{"formula": "Ba2Pb", "sg": "Pnma", "xc": "PBE", "V/N [Å³ per atom]": 45.9}
{"formula": "IrZn2", "sg": "P4/mmm", "xc": "PBEsol with the coupling to phonons", "linear specific heat coefficient [mJ/(mol K²)]": 2.85}